DFT results

compound; space group; case; functional; result
BaEr2Se4; Pnma; -; r2SCAN+rVV10 and r2SCAN; "electron Fröhlich coupling constant 1.49; conduction-band polaron binding energy 37 meV; polaron effective mass m*p (electron) 0.60 m₀; valence-band Fröhlich constant 2.00; hole polaron binding energy 51 meV; hole polaron effective mass 1.2 m₀"
cubic Ac (111)/monoclinic TaAs2 (100) junction; -; -; r2SCAN+rVV10; "interfacial work of separation 2.45 J/m2; shortest interatomic distance across the interface 2.84 Å; contact potential difference Φ(Ac) − Φ(TaAs2) -1.80 eV"
V3(PO4)2; P4332; -; DFT (r2SCAN); "density 4.26 g/cc; decomposition energy (negative if stable) 69 meV per atom; cohesive energy 5.76 eV/atom"
Pt5InSi; P4/mmm; (100) surface, ending in half a plane of Pt2In over Pt3Si; DFT (r2SCAN); workfunction 4.67 eV
nickel gold silicide Ni4Au2Si7; C2/m; -; DFT (r2SCAN); "shear modulus 73 GPa; Young's modulus 191 GPa"
GaInO3 II; -; In vacancy, growth conditions giving the lowest defect formation energy; r2SCAN with HSE06 band edges; "E_f(q = +2, EF = E_VBM) 3.88 eV; E_f(q = +1, EF = E_VBM) 4.88 eV; E_f(q = -2, EF = E_VBM) 9.57 eV; E_f(q = -3, EF = E_VBM) 11.63 eV"
Ac2O3; P-3m1; -; DFT (r2SCAN); static relative permittivity 24.1
yttrium gold germanide YAuGe; P6_3mc; -; DFT (r2SCAN); "CIE L* 84; a* coordinate in CIELAB color space -4; color parameter b* 5; CIE 1976 a,b chroma 6"
Br5Ca4P; C2/m; -; perturbation theory (r2SCAN); high-frequency dielectric constant used as input to AMSET 3.6
Ga5P3Se3; Pmm2; -; DFT (r2SCAN); "second-order elastic constant C11 135 GPa; second-order elastic constant C12 14.6 GPa; second-order elastic constant C13 39.5 GPa; second-order elastic constant C22 123 GPa; second-order elastic constant C23 38.1 GPa; second-order elastic constant C33 95.0 GPa"
Ba2CuO6Te; C2/m; -; MS2; E_f -1.93 eV/atom
GeKS3Y; P2_1/m; -; r2SCAN+rVV10; "occupation n_3p per S atom 4.8; occupied S 3p band center relative to the valence band maximum -2.53 eV"
Sn6H18F2N2Pd; C2/m; -; r2SCANh; computed minimum direct band gap 3.504 eV
iron nickel germanide FeNiGe; P2_1/m; -; hybrid DFT (HSE06); computed band gap 0.00 eV
Ba-Mg-Zn compound BaMg6Zn4; P-6m2; Cu substituting for Zn (8-fold site), 1 in every 12 substituted; DFT (r2SCAN); "cell parameter a 7.793 Å; lattice constant c 4.544 Å; average distance from the dopant site to its 8 nearest neighbors 2.745 Å; change in average atomic volume -0.507 %"
BS4SrY; P2_1/m; -; DFT (r2SCAN); "Vzz(B) -0.31 ×10²¹ V/m²; boron electric field gradient (EFG) asymmetry parameter 0.64; magnitude of CQ(B) 0.308 MHz; highest NQR transition frequency for B 0.164 MHz"